First-principles data

formula & space group & method & remark & result \\
\hline
CaRh3ZnSi & P-6m2 & DFT (r2SCAN) & - & unit cell volume 99.30 Å³; number of atoms in the cell 6 \\
NiAs-type NiSe & - & rSCAN & - & unit cell volume 60.55 Å³; number of formula units Z 2 \\
Nb2BP & P63/mmc & PET-MAD-S 1.6 (machine-learned potential) & - & unit cell volume (8 atoms) 113.4 Å³ \\
Zn$_{2}$Ni$_{2}$SrBaSi$_{4}$ & C222, no. 21 & DFT (PBEsol) & - & unit cell volume 352.8 Å³; number of formula units Z 2 \\
Co$_{2}$PdFe$_{2}$Mn & P4mm, no. 99 & r²SCAN+rVV10 & doubtful: it relaxed to a cell whose proportions differ from the given one's by over 8% & unit cell volume (Z = 1) 74.56 Å³; volume per atom 12.43 Å³ \\
Ag$_{4}$SF$_{3}$ & P2/c, no. 13 & DFT (r2SCAN) & - & unit cell volume 243.7 Å³; number of formula units Z 2 \\
NbTiHfGe & P4mm, no. 99 & DFT (r2SCAN) & - & unit cell volume 70.74 Å³; number of atoms in the cell 4; volume per atom 17.68 Å³ \\
In$_{26}$TlP$_{27}$ & F$\bar{4}$3m, no. 216 & r²SCAN+rVV10 & - & unit cell volume 5517 Å³; number of formula units Z 4; volume per atom 25.54 Å³ \\
TaTiHfN$_{3}$ & P3m1, no. 156 & MACE-MPA-0 (machine-learned potential) & - & unit cell volume 64.11 Å³; number of atoms in the cell 6 \\
Al$_{2}$Pd & Fm$\bar{3}$m, no. 225 & DFT (PBEsol) & - & unit cell volume (12 atoms) 204.1 Å³; volume per atom 17.01 Å³ \\
Ge$_{2}$Zn$_{3}$As$_{2}$O$_{2}$ & I4/mmm, no. 139 & SevenNet-0 (machine-learned potential) & - & unit cell volume 295.1 Å³; number of formula units Z 2 \\
ZrNiAuAl & P-3m1 & DFT (r2SCAN) & - & unit cell volume (Z = 2) 132.0 Å³ \\
NbDyO$_{4}$ & I4$_{1}$/a, no. 88 & PBE0 & - & unit cell volume (24 atoms) 295.2 Å³; volume per atom 12.30 Å³ \\
Bi$_{4}$Ba$_{3}$Li$_{4}$ & Immm, no. 71 & r²SCAN+rVV10 & - & unit cell volume (Z = 2) 662.6 Å³ \\
NdYSbTe3 & P4/nmm & r²SCAN+rVV10 & - & unit cell volume (Z = 2) 351.5 Å³ \\
WTaZrHfSi$_{2}$ & Pmn2$_{1}$, no. 31 & DFT (PBEsol) & - & unit cell volume 202.3 Å³; number of atoms in the cell 12 \\
Hf4Ge2N3 & P-3m1 & DFT (r2SCAN) & - & unit cell volume 125.6 Å³; number of atoms in the cell 9 \\
Ga$_{5}$Hg$_{4}$KS$_{12}$ & P1, no. 1 & DFT (r2SCAN) & - & unit cell volume 522.5 Å³; number of atoms in the cell 22 \\
ZrHfPb$_{2}$O$_{6}$ & P4mm, no. 99 & PET-OMat-S (machine-learned potential) & - & unit cell volume 294.4 Å³; number of atoms in the cell 20 \\
antiperovskite Li$_{3}$SeH & - & MS2 & - & unit cell volume (Z = 1) 60.20 Å³ \\
Sn$_{2}$NiAu & P$\bar{6}$m2, no. 187 & SCAN & - & unit cell volume 153.1 Å³; number of atoms in the cell 8; volume per atom 19.14 Å³ \\
BiTlS$_{2}$ & Fd$\bar{3}$m, no. 227 & DFT (r2SCAN) & - & unit cell volume 1729 Å³; number of formula units Z 16 \\
Ti5Mo & Cmmm & PET-OMat-S (machine-learned potential) & - & unit cell volume (Z = 2) 203.4 Å³ \\
Zn$_{2}$Mg$_{2}$Hg$_{2}$SSe$_{5}$ & Cm, no. 8 & DFT (PBEsol) & - & unit cell volume (24 atoms) 603.5 Å³ \\
Mg2Ir5SiB2 & P4/mbm & DFT (r2SCAN) & - & unit cell volume 252.2 Å³; number of formula units Z 2 \\
ZrSiO$_{4}$ & F$\bar{4}$3m, no. 216 & DFT (r2SCAN) & - & unit cell volume (Z = 4) 560.5 Å³ \\
K2NiF4-type Ca$_{2}$GeO$_{4}$ & I4/mmm, no. 139 & DFT (PBEsol) & - & unit cell volume (Z = 2) 162.6 Å³ \\
InIr$_{2}$P$_{2}$ & I4/mmm, no. 139 & r²SCAN+rVV10 & - & unit cell volume (10 atoms) 195.2 Å³; volume per atom 19.52 Å³ \\
Ta$_{2}$Ba$_{3}$O$_{7}$ & I4/mmm, no. 139 & DFT (r2SCAN) & - & unit cell volume (24 atoms) 361.0 Å³ \\
In3AlS6 & Cm & r²SCAN+D3(BJ) & - & unit cell volume (20 atoms) 448.2 Å³ \\
ZrAl3-type InPd$_{3}$ & I4/mmm, no. 139 & DFT (r2SCAN) & - & unit cell volume (Z = 4) 255.5 Å³; volume per atom 15.97 Å³ \\
MgCo3O4 & Amm2 & DFT (PBEsol) & not the ground state & unit cell volume 189.2 Å³; number of atoms in the cell 16 \\